Simulation summary

Pb$_2$HfTaO$_6$ (P4/mmm, tetragonal)
functional: MACE-MPA-0 (machine-learned potential)
conventional cell volume (10 atoms): 140.4 Å³
volume per atom: 14.04 Å³

InGa$_4$As$_5$ (Cm, monoclinic)
functional: PET-OMat-S (machine-learned potential)
volume of the conventional unit cell (20 atoms): 498.4 Å³

Cs$_2$MnF$_5$ (P4/mmm, tetragonal)
functional: DFT (LDA)
remark: not the ground state
cell volume (Z = 1): 156.4 Å³

NaSc5Ir4Au2 (P4/mmm, tetragonal)
functional: DFT (r2SCAN)
unit cell volume (Z = 1): 212.5 Å³

BiMoSbSe$_5$ (P1, triclinic)
functional: r²SCAN+rVV10
unit cell volume (Z = 10): 2196 Å³

cubic CsPbBr$_3$
functional: PET-OMAD-S (machine-learned potential)
unit cell volume: 202.6 Å³
number of formula units Z: 1

orthorhombic InVO$_4$
functional: PBEsol+U
unit cell volume: 326.1 Å³
number of formula units Z: 4

SnSi2N4 (Fd-3m)
functional: DFT (r2SCAN)
cell volume (Z = 8): 548.8 Å³

La$_2$Co$_2$O$_3$Se$_2$ (I4/mmm, tetragonal)
functional: PET-OMat-S (machine-learned potential)
remark: not the ground state
volume of the unit cell (18 atoms): 315.0 Å³
volume per atom: 17.50 Å³

HfSn3S3Se5 (P3m1)
functional: rVV10
unit-cell volume: 306.3 Å³
number of atoms in the cell: 12
volume per atom: 25.53 Å³

Au$_5$Ga (R32, rhombohedral)
functional: DFT-PBE
unit cell volume (hexagonal axes, Z = 3): 324.7 Å³

β-cristobalite SiO2 (I-42d)
functional: PET-OMAD-S (machine-learned potential)
volume of the conventional unit cell: 182.9 Å³
number of formula units Z: 4

InGa$_2$AlAs$_4$ (I$\bar{4}$, tetragonal)
functional: MS-B86bl
cell volume: 394.0 Å³
number of formula units Z: 2

NiTeO$_3$ (R$\bar{3}$, rhombohedral)
functional: r²SCAN+U
unit cell volume (hexagonal axes, Z = 6): 455.7 Å³

Zr$_2$OsAl$_3$ (P6$_3$/mmc, hexagonal)
functional: DFT (r2SCAN)
volume of the unit cell: 205.0 Å³
number of formula units Z: 2

Rb$_2$LiScF$_6$ (Fm$\bar{3}$m, cubic)
functional: DFT-PBE
cell volume: 608.0 Å³
number of formula units Z: 4

lautite (CuAsS)
functional: DFT-PBEsol
cell volume: 228.4 Å³
number of formula units Z: 4

Ti$_3$Ta$_2$NbC$_6$ (C2/m, monoclinic)
functional: PET-OMat-S (machine-learned potential)
cell volume V (Z = 2): 258.4 Å³
volume per atom: 10.77 Å³

Mg3CdAg4 (Im-3m)
functional: DFT-PBEsol
cell volume V: 284.6 Å³
number of formula units Z: 2

In$_4$AlPAs$_4$ (Cm, monoclinic)
functional: PET-OMAD-S (machine-learned potential)
cell volume V: 528.7 Å³
number of formula units Z: 2
volume per atom: 26.43 Å³

SrGdMnCrO6 (P21)
functional: r²SCAN+U
volume of the unit cell (Z = 2): 222.0 Å³

Cd$_4$Mg$_2$STe$_5$ (P3m1, trigonal)
functional: DFT (r2SCAN)
conventional cell volume (12 atoms): 394.7 Å³
volume per atom: 32.89 Å³

CsSbS$_2$ (C2/c, monoclinic)
functional: DFT (r2SCAN)
unit-cell volume (16 atoms): 594.7 Å³

L12 TiPt3 (Pm-3m)
functional: r²SCAN-L
cell volume V (4 atoms): 61.52 Å³

AuInSn (Cm, monoclinic)
functional: DFT-PBEsol
unit cell volume (Z = 6): 442.0 Å³
volume per atom: 24.55 Å³

CsBiCoO4 (P1)
functional: r²SCAN+U
cell volume (14 atoms): 293.6 Å³

In$_2$Ga$_2$P$_3$As (Pm, monoclinic)
functional: DFT-PBE
volume of the conventional unit cell: 193.8 Å³
number of formula units Z: 1

Ni7Pd (Fm-3m)
functional: DFT-PBEsol
conventional cell volume (Z = 4): 351.5 Å³
volume per atom: 10.98 Å³

C$_6$H$_6$N$_4$O$_2$ (P$\bar{1}$, triclinic)
functional: PET-OMAD-S+D3(BJ) (machine-learned potential)
unit-cell volume (36 atoms): 316.8 Å³

MgCd$_5$Pt$_4$Au$_2$ (I4/mmm, tetragonal)
functional: r²SCAN+SOC
unit-cell volume: 414.6 Å³
number of atoms in the cell: 24

Zn$_2$ZrN$_2$ (P$\bar{3}$m1, trigonal)
functional: hybrid DFT (HSE06)
unit-cell volume (5 atoms): 63.62 Å³
volume per atom: 12.72 Å³

CdZnOF2 (R3m)
functional: rev-vdW-DF2
cell volume (hexagonal axes): 210.0 Å³
number of atoms in the cell: 15
volume per atom: 14.00 Å³